Computed values

Task: estimate the r²SCAN result for the lanthanum tantalum oxide La3TaO7 [P-1, No. 2].
Answer: single-crystal elastic constant C44 66.1 GPa, single-crystal elastic constant C55 84.3 GPa, single-crystal elastic constant C66 66.8 GPa, single-crystal elastic constant C14 3.7 GPa, single-crystal elastic constant C15 -1.8 GPa and single-crystal elastic constant C16 1.7 GPa

Task: estimate the r2SCAN+U result for a random alloy of Ni0.75Mg0.25TiO3 [R-3].
Answer: crystal density 4.77 g/cm³ and volume expansion relative to Vegard's rule 0.0 %

Q: What does r²SCAN give for the calcium iron silicide CaFe2Si2 [I4/mmm, No. 139]?
A: The Δa/a (%) per 1% ΔV/V is 0.34 and the relative change in cell parameter c (%) for a relative volume change of 1% is 0.32.

Task: estimate the GGA-PBEsol result for the molybdenum arsenide MoAs2 [C2/m, No. 12] ((001) biaxial strain, ε = -1.6%).
Answer: lowest zone-center optical phonon frequency (negative if imaginary) 140.0 1/cm

Task: estimate the r2SCAN+rVV10 shifted to the HSE06 gap result for C12H8IN3 [P-1, No. 2].
Answer: real part of the refractive index at 589 nm with the electric field 16° off the a axis 1.71, RI at 589 nm (vibration direction 34° from b) 2.25 and refractive index at 589 nm at 45° to the c axis 2.29

Q: What does r2SCAN+rVV10 give for NbIrS4 [Pmn21]?
A: The CB effective mass m_n* within the layers is 0.85 m_0, the electron effective mass for density of states calculations is 2.5 m_0, the 300 K effective density of conduction-band states N_C is 9.7e+19 cm^-3, the energy distance from the lowest conduction band to the next is 0.00 eV, the hole eff. mass is 1.9 m_0 and the in-plane m_h* is 1.4 m_0.

Task: estimate the HSE result for the chalcopyrite CuAlTe2(110)/cubic InP(110) interface.
Answer: valence band lineup (CuAlTe2 measured from InP) 0.52 eV

Task: estimate the r2SCAN+U+rVV10 result for TlCoAsCl6 [P312, No. 149].
Answer: volume 27.6 Å³/atom

Q: What does r²SCAN give for Y2GeWO8 [I-4, No. 82]?
A: The crystal density is 6.52 g/cm³.

Q: What does r2SCAN+U+rVV10 give for the thallium chromium chloride Tl2CrCl5 [P4/mmm, No. 123]?
A: The occupied Cl 3p band center relative to the valence band maximum is -1.91 eV.

Task: estimate the r2SCAN+U result for the (010) surface plane of manganese titanium oxide MnTiO4 [P2_1/c, No. 14] (outermost layer 2 O, subsurface MnTi, from the bulk band edges).
Answer: VBM depth below vacuum 7.74 eV

Q: What does r²SCAN give for Pt3GeBi2 [Cmcm, No. 63]?
A: The single-crystal elastic constant C11 is 138 GPa, the single-crystal elastic constant C12 is 106 GPa, the single-crystal elastic constant C13 is 87.2 GPa, the single-crystal elastic constant C22 is 178 GPa, the single-crystal elastic constant C23 is 108 GPa and the single-crystal elastic constant C33 is 235 GPa.

Q: What does r2SCAN+rVV10 shifted to the HSE06 gap give for C11H8BrN3O [P-1, No. 2]?
A: The RI at 589 nm (vibration direction 20° from b) is 1.56, the real part of the refractive index at 589 nm with the electric field 19° off the a axis is 1.97 and the refractive index at 589 nm at 21° to the c axis is 2.28.

Q: What does SevenNet-0 (machine-learned potential) give for the ruthenium aluminum silicide Ru3Al2Si [P4/mmm, No. 123]?
A: The lowest zone-center optical phonon frequency (negative if imaginary) is 85.84 1/cm.

Task: estimate the HSE result for a missing O atom in melt-quenched amorphous Zr33.33O66.67 (site-averaged) (remark: this method missed its lab check; a learned potential made the glass; only 5 of 12 sites gave a value).
Answer: E_vert(-2→-1) referenced to the valence band maximum 4.17 eV and E_CBM − ε_vert(-2→-1) 1.09 eV

Task: estimate the r2SCAN+rVV10 result for WO(P2O7) [Pnma, No. 62].
Answer: electron effective mass along b 0.49 m_0 and electron m* (∥ c) 25 m_0

Task: estimate the r²SCAN result for a defect pair of a Sr dopant on a Hf site and an In dopant on a Hf site in monoclinic HfO2 (remark: the host may rearrange around In_Hf–Sr_Hf(-1)).
Answer: (1-/3-) CTL above the VBM 0.86 eV

Q: What does r²SCAN give for the Hf-Ni-Pd-Ga compound HfNiPdGa [F-43m, No. 216]?
A: The computed band gap with SOC is 0.00 eV.

Task: estimate the r²SCAN result for the Mg-Pd-Pt compound Mg8PdPt2 [C2/m, No. 12].
Answer: E_f -0.56 eV atom⁻¹

Task: estimate the r²SCAN result for AgHg2BS4 [Pmn2_1, No. 31].
Answer: clamped-ion dielectric permittivity ε(∞) 8.05, ionic dielectric constant ε_ion 10.2, optical refractive index 2.84, Δn 0.146, sub-gap reflectivity R 0.229 and α_el 27.9 Å³ per formula unit

Q: What does LDA give for Al2Te3 [I41md]?
A: The hole conductivity effective mass (directional harmonic mean) is 0.364 m_0.

Q: What does r2SCAN+rVV10 give for Cs2Li2PuS4 [C2/m]?
A: The energy above the hull (EAH) is 0.0 meV atom⁻¹, the cohesive energy (E_coh) is 3.99 eV atom⁻¹, the crystal density is 4.68 g/cm³ and the formation energy per atom including spin-orbit coupling is -1.690 eV atom⁻¹.

Task: estimate the r2SCAN+rVV10 result for amorphous Sn71Si29 oxide (remark: a learned potential made the glass).
Answer: volumetric mass density 5.21 g/cm³

Task: estimate the GGA-PBEsol result for Cr4AuGeC2 [P-6m2, No. 187].
Answer: compression modulus 222 GPa